DFT results

r2SCAN predicts that Ca6Au5 (Immm) has an interband ε2 (3 eV) of 5.2 and an interband ε2 (5 eV) of 5.3.